First-principles data

GeNi8 (space group I4/mmm) was studied in DFT (PBEsol), where its current-weighted average electron MFP ⟨ℓ⟩ at 300 K equals 23 nm and its conductivity spin polarization (σ_maj − σ_min)/(σ_maj + σ_min) equals 59 %. Within DFT (PBEsol), FePd3Pt2 (space group Cmmm) is found to have a current-weighted average electron MFP ⟨ℓ⟩ at 300 K of 21 nm and a conductivity spin polarization (σ_maj − σ_min)/(σ_maj + σ_min) of 62 %.